Calculations on Ti4Al [I4/m] with DFT-r2SCAN yield a unit-cell volume (10 atoms) of 168.1 Å³ and a volume per atom of 16.81 Å³. With DFT-r2SCAN, we obtain for Sc2ZrN2 [Immm] a unit-cell volume (10 atoms) of 141.9 Å³. Calculations on GaAl4N5 [Imm2] with DFT (LDA) yield a unit-cell volume of 208.1 Å³ and a number of formula units Z of 2. Calculations on orthorhombic PtSi [Pnma] with DFT-r2SCAN yield a unit-cell volume of 120.6 Å³ and a number of atoms in the cell of 8. With DFT-r2SCAN, we obtain for Sc4BiSb2As [P2/m] a unit-cell volume of 196.8 Å³, a number of atoms in the cell of 8 and a volume per atom of 24.60 Å³. Calculations on NiCoIr2O6 [Pmn21] with r2SCAN+U yield a unit-cell volume of 207.4 Å³ and a number of atoms in the cell of 20. With DFT-PBE, we obtain for BaSrAl4 [F-43m] a unit-cell volume of 592.8 Å³ and a number of formula units Z of 4. With PBEsol+D3(BJ), we obtain for InHF2 [P4/mmm] a unit-cell volume (Z = 1) of 64.33 Å³. Calculations on LiCrP2O7 (lithium chromium diphosphate) [C2] with r2SCAN+U yield a unit-cell volume of 226.6 Å³ and a number of formula units Z of 2. With DFT-r2SCAN, we obtain for Sc5Se5S2 [C2/m] a unit-cell volume of 511.9 Å³, a number of formula units Z of 2 and a volume per atom of 21.33 Å³. Calculations on PrNiGe [P4/nmm] with DFT-PBEsol yield a unit-cell volume (6 atoms) of 117.6 Å³. Calculations on Ba3Ta2O8 [R-3m] with DFT-PBEsol yield a unit-cell volume (hexagonal axes) of 665.5 Å³, a number of formula units Z of 3 and a volume per atom of 17.06 Å³. Calculations on Zr3Pd4Sb4 [I-42m] with DFT-r2SCAN yield a unit-cell volume of 504.6 Å³ and a number of atoms in the cell of 22. With DFT-r2SCAN, we obtain for Ag4I3Cl [Pm-3m] a unit-cell volume of 216.4 Å³, a number of formula units Z of 1 and a volume per atom of 27.05 Å³. With r2SCAN+rVV10, we obtain for Mg3N6Te2 [R-3] a unit-cell volume (hexagonal axes) of 382.5 Å³ and a number of atoms in the cell of 33. With PBE+D3, we obtain for InGaN2 [P3m1] a unit-cell volume of 55.55 Å³, a number of formula units Z of 1 and a volume per atom of 13.89 Å³. Calculations on ZrPdGe4 [P2/m] with DFT-PBEsol yield a unit-cell volume of 108.4 Å³ and a number of formula units Z of 1. Calculations on Na2MgC2O6 [R-3m] with MACE-MPA-0 (machine-learned potential) yield a unit-cell volume (hexagonal axes) of 369.4 Å³, a number of formula units Z of 3 and a volume per atom of 11.19 Å³. Calculations on Ni5PtAl2 [I4/mmm] with DFT-HSE06 yield a unit-cell volume of 190.1 Å³, a number of atoms in the cell of 16 and a volume per atom of 11.88 Å³. Calculations on β-strontium dibromide with revPBE0 yield a unit-cell volume (12 atoms) of 421.6 Å³. Calculations on Ga3PSb2 [P3m1] with PBE+rVV10L yield a unit-cell volume of 317.1 Å³ and a number of formula units Z of 2. With r2SCAN+rVV10, we obtain for K3LiSi4 [P213] a unit-cell volume (64 atoms) of 1853 Å³ and a volume per atom of 28.96 Å³. With DFT (LDA), we obtain for ScYO3 [R3c] a unit-cell volume (hexagonal axes, 30 atoms) of 369.8 Å³. With DFT-PBEsol, we obtain for Mg4Hg2Se2TeS3 [C2] a unit-cell volume of 628.1 Å³, a number of atoms in the cell of 24 and a volume per atom of 26.17 Å³.